Simulation summary

r2SCAN meta-GGA predicts that TaBO4 (I41/amd) has a mean Bader basin volume V<sub>Bader</sub> of Ta of 8.3 Å³, a mean Bader basin volume V<sub>Bader</sub> of B of 1.1 Å³ and a mean Bader basin volume V<sub>Bader</sub> of O of 10.9 Å³.
r2SCAN meta-GGA predicts that the V-W compound V<sub>3</sub>W<sub>13</sub> (Amm2) has a mean Bader basin volume V<sub>Bader</sub> of V of 10.5 Å³ and a mean Bader basin volume V<sub>Bader</sub> of W of 16.5 Å³.